| Compound | Symmetry | Functional | Result |
|---|---|---|---|
| Yb$_{2}$CaO$_{4}$ | Pnma, orthorhombic | r2SCAN | field gradient Vzz (Ca) 1.44 ×10²¹ V/m²; field gradient's asymmetry (Ca) 0.03; quadrupole coupling size (Ca) 1.43 MHz; highest NQR line (Ca) 0.305 MHz |
| SnMn$_{2}$ | P6$_{3}$/mmc, hexagonal | r2SCAN | field gradient Vzz (Sn) -3.06 ×10²¹ V/m²; field gradient's asymmetry (Sn) 0.30 |
| Y7Zn2Te2 | Imm2 | r2SCAN | field gradient Vzz (Zn) -0.60 ×10²¹ V/m²; field gradient's asymmetry (Zn) 0.28; quadrupole coupling size (Zn) 1.78 MHz; highest NQR line (Zn) 0.525 MHz |
| ScCo4Al3 | P4/mmm | r2SCAN | field gradient Vzz (Sc) 0.26 ×10²¹ V/m²; field gradient's asymmetry (Sc) 0.52; quadrupole coupling size (Sc) 1.37 MHz; highest NQR line (Sc) 0.285 MHz; field gradient Vzz (Co) 1.25 ×10²¹ V/m²; field gradient's asymmetry (Co) 0.29 |
| Mn$_{4}$Be$_{3}$Ge$_{3}$O$_{12}$S | P-43n, cubic | r2SCAN+U | field gradient Vzz (Be) 0.024 ×10²¹ V/m²; field gradient's asymmetry (Be) 0.00; quadrupole coupling size (Be) 0.030 MHz; highest NQR line (Be) 0.015 MHz; field gradient Vzz (Mn) -1.56 ×10²¹ V/m²; field gradient's asymmetry (Mn) 0.00 |
| Mo3B2 | P4/mbm | r2SCAN | field gradient Vzz (B) -0.29 ×10²¹ V/m²; field gradient's asymmetry (B) 0.90; quadrupole coupling size (B) 0.281 MHz; highest NQR line (B) 0.158 MHz |
| CoLaGeSi$_{2}$ | I4mm, tetragonal | r2SCAN | field gradient Vzz (Si) 6.38 ×10²¹ V/m²; field gradient's asymmetry (Si) 0.37 |
| Pt$_{3}$Ca$_{2}$Si | R-3m, rhombohedral | r2SCAN | field gradient Vzz (Ca) 0.28 ×10²¹ V/m²; field gradient's asymmetry (Ca) 0.00; quadrupole coupling size (Ca) 0.279 MHz; highest NQR line (Ca) 0.060 MHz; field gradient Vzz (Si) 0.14 ×10²¹ V/m²; field gradient's asymmetry (Si) 0.00 |
| CrGe$_{2}$ | Pnma, orthorhombic | r2SCAN | field gradient Vzz (Cr) -1.92 ×10²¹ V/m²; field gradient's asymmetry (Cr) 0.84; quadrupole coupling size (Cr) 6.96 MHz; highest NQR line (Cr) 3.87 MHz |
| BiCdO2I | P21/m | r2SCAN+rVV10 | field gradient Vzz (Bi) -35.8 ×10²¹ V/m²; field gradient's asymmetry (Bi) 0.55; quadrupole coupling size (Bi) 366 MHz; highest NQR line (Bi) 59.5 MHz; field gradient Vzz (Cd) 9.77 ×10²¹ V/m²; field gradient's asymmetry (Cd) 0.25 |
| AuCsSe$_{2}$ | P4/mbm, tetragonal | r2SCAN+rVV10 | field gradient Vzz (Cs) 6.22 ×10²¹ V/m²; field gradient's asymmetry (Cs) 0.00; quadrupole coupling size (Cs) 0.516 MHz; highest NQR line (Cs) 0.111 MHz; field gradient Vzz (Se) -39.3 ×10²¹ V/m²; field gradient's asymmetry (Se) 0.10 |
| La6TeBr8 | R-3 | r2SCAN+rVV10 | field gradient Vzz (La) -4.54 ×10²¹ V/m²; field gradient's asymmetry (La) 0.51; quadrupole coupling size (La) 22.6 MHz; highest NQR line (La) 4.72 MHz; field gradient Vzz (Te) -0.78 ×10²¹ V/m²; field gradient's asymmetry (Te) 0.00 |
| AuSrBaGeSi$_{2}$ | Fmmm, orthorhombic | r2SCAN | field gradient Vzz (Si) 1.70 ×10²¹ V/m² |
| In$_{4}$Ag$_{2}$PtBa | R-3m, rhombohedral | r2SCAN | field gradient Vzz (Ba) -1.36 ×10²¹ V/m²; field gradient's asymmetry (Ba) 0.00; quadrupole coupling size (Ba) 7.74 MHz; highest NQR line (Ba) 3.87 MHz; field gradient's asymmetry (Ag) 0.00 |
| ScV2O6 | Cm | r2SCAN+U | field gradient Vzz (Sc) 5.30 ×10²¹ V/m²; field gradient's asymmetry (Sc) 0.28; quadrupole coupling size (Sc) 28.2 MHz; highest NQR line (Sc) 5.99 MHz |
| Au$_{2}$Pd$_{6}$Ti | Fmmm, orthorhombic | r2SCAN | field gradient Vzz (Ti) 0.66 ×10²¹ V/m²; field gradient's asymmetry (Ti) 0.67; quadrupole coupling size (Ti) 3.96 MHz; highest NQR line (Ti) 0.809 MHz |